Computed values

| Compound | Symmetry | Method | Remark | Result |
|---|---|---|---|---|
| AcInTeO6 | P-31c | DFT (r2SCAN) | - | energy above the ground-state hull 0.0 meV atom⁻¹; atomization energy per atom 4.98 eV per atom; crystal density 6.91 g cm⁻³; formation energy with SOC -2.161 eV per atom |
| C19H15ClN4O | Cc | r2SCAN+rVV10 | - | energy above the ground-state hull 242 meV atom⁻¹; atomization energy per atom 5.18 eV per atom; crystal density 1.45 g cm⁻³ |
| PrSCl | P2_1/c | r2SCAN+rVV10 | 4f levels left out | energy above the ground-state hull 14 meV atom⁻¹; crystal density 4.18 g cm⁻³ |
| Sr2PaScSb4 | P2/m | r2SCAN+rVV10 | - | energy above the ground-state hull 21 meV atom⁻¹; atomization energy per atom 4.33 eV per atom; crystal density 6.09 g cm⁻³; formation energy with SOC -1.076 eV per atom |
| C14H24Si2 | C2/m | r2SCAN+rVV10 | - | energy above the ground-state hull 114 meV atom⁻¹; atomization energy per atom 4.45 eV per atom; crystal density 1.09 g cm⁻³ |
| Ta2Ni3S8 | Pbam | DFT (r2SCAN) | - | energy above the ground-state hull 0.0 meV atom⁻¹; atomization energy per atom 4.99 eV per atom; crystal density 5.37 g cm⁻³; formation energy with SOC -0.869 eV per atom |
| Y4Ga2O9 | P2_1/c | DFT (r2SCAN) | - | energy above the ground-state hull 29 meV atom⁻¹; atomization energy per atom 6.46 eV per atom; crystal density 5.05 g cm⁻³ |
| Li3Mg2RhO6 | C2/m | DFT (r2SCAN) | - | energy above the ground-state hull 12 meV atom⁻¹; atomization energy per atom 4.61 eV per atom; crystal density 4.10 g cm⁻³ |
| Li3Cr2O5 | P-1 | r2SCAN+U | - | energy above the ground-state hull 18 meV atom⁻¹; crystal density 3.99 g cm⁻³ |
| CdOH | C2/m | r2SCAN+rVV10 | - | energy above the ground-state hull 72 meV atom⁻¹; atomization energy per atom 3.09 eV per atom; crystal density 5.37 g cm⁻³ |
| NaCO2Cl | C2/m | DFT (r2SCAN) | - | energy above the ground-state hull 39 meV atom⁻¹; atomization energy per atom 4.75 eV per atom; crystal density 1.85 g cm⁻³ |
| KLiTiN2 | C2/m | DFT (r2SCAN) | - | energy above the ground-state hull 29 meV atom⁻¹; atomization energy per atom 4.39 eV per atom; crystal density 2.78 g cm⁻³ |
| Li4Dy3BiS8 | R-3m | DFT (r2SCAN) | 4f levels left out | energy above the ground-state hull 3 meV atom⁻¹; crystal density 4.92 g cm⁻³; formation energy with SOC -1.781 eV per atom |
| RbUTiO5 | C2/c | r2SCAN+U | - | energy above the ground-state hull 41 meV atom⁻¹; crystal density 5.49 g cm⁻³ |
| KBaY(BO3)2 | R3m | DFT (r2SCAN) | - | energy above the ground-state hull 0.0 meV atom⁻¹; atomization energy per atom 6.36 eV per atom; crystal density 4.21 g cm⁻³ |
| BiCr(PO4)2 | P-3m1 | r2SCAN+U | - | energy above the ground-state hull 67 meV atom⁻¹; crystal density 5.07 g cm⁻³; formation energy with SOC -2.214 eV per atom |
| Ba2InAlO5 | Imma | DFT (r2SCAN) | - | energy above the ground-state hull 0.0 meV atom⁻¹; atomization energy per atom 5.50 eV per atom; crystal density 5.98 g cm⁻³ |
| AgBi6O4(AsO4)4 | P-1 | DFT (r2SCAN) | - | energy above the ground-state hull 0.0 meV atom⁻¹; atomization energy per atom 4.08 eV per atom; crystal density 7.34 g cm⁻³; formation energy with SOC -1.244 eV per atom |
| Fr3RbF4 | Cmmm | DFT (r2SCAN) | - | energy above the ground-state hull 14 meV atom⁻¹; crystal density 6.25 g cm⁻³; formation energy with SOC -2.778 eV per atom |
| Fr2SrNb2O7 | C2/m | DFT (r2SCAN) | - | energy above the ground-state hull 9 meV atom⁻¹; crystal density 6.73 g cm⁻³; formation energy with SOC -2.801 eV per atom |
| C15H13NiS4 | P-1 | r2SCAN+rVV10 | - | energy above the ground-state hull 204 meV atom⁻¹; atomization energy per atom 4.91 eV per atom; crystal density 1.78 g cm⁻³ |
| K2CePd3S6 | Fmmm | r2SCAN+rVV10 | - | energy above the ground-state hull 0.0 meV atom⁻¹; atomization energy per atom 4.33 eV per atom; crystal density 4.28 g cm⁻³ |
| Fr2NaRuF6 | Fm-3m | DFT (r2SCAN) | - | energy above the ground-state hull 10 meV atom⁻¹; crystal density 6.46 g cm⁻³; formation energy with SOC -2.599 eV per atom |
| Cs3OF | P2_1/m | r2SCAN+rVV10 | - | energy above the ground-state hull 38 meV atom⁻¹; atomization energy per atom 3.06 eV per atom; crystal density 4.84 g cm⁻³ |
| CuTe2Br | P21/c | r2SCAN+rVV10 | - | energy above the ground-state hull 0.0 meV atom⁻¹; atomization energy per atom 2.89 eV per atom; crystal density 5.74 g cm⁻³; formation energy with SOC -0.236 eV per atom |
| CsCuSeBr6 | C2 | r2SCAN+rVV10 | - | energy above the ground-state hull 135 meV atom⁻¹; atomization energy per atom 2.42 eV per atom; crystal density 4.05 g cm⁻³ |
| Sr2ZnMoO6 | P2_1/c | DFT (r2SCAN) | - | energy above the ground-state hull 2 meV atom⁻¹; atomization energy per atom 5.37 eV per atom; crystal density 5.78 g cm⁻³ |
| Na4Y3NpS8 | R-3m | DFT (r2SCAN) | - | energy above the ground-state hull 3 meV atom⁻¹; atomization energy per atom 4.88 eV per atom; crystal density 3.84 g cm⁻³; formation energy with SOC -2.058 eV per atom |
| Rb2CeP2S7 | C2 | r2SCAN+rVV10 | - | energy above the ground-state hull 9 meV atom⁻¹; atomization energy per atom 4.11 eV per atom; crystal density 2.97 g cm⁻³ |
| Li2AgZnF6 | P1 | DFT (r2SCAN) | - | energy above the ground-state hull 40 meV atom⁻¹; atomization energy per atom 3.68 eV per atom; crystal density 4.43 g cm⁻³ |
| KGaF4 | Cmcm | DFT (r2SCAN) | - | energy above the ground-state hull 0.0 meV atom⁻¹; atomization energy per atom 4.23 eV per atom; crystal density 3.49 g cm⁻³ |
| Cs3CeU2S6 | C2/m | r2SCAN+rVV10 | - | energy above the ground-state hull 6 meV atom⁻¹; atomization energy per atom 4.97 eV per atom; crystal density 5.42 g cm⁻³; formation energy with SOC -1.861 eV per atom |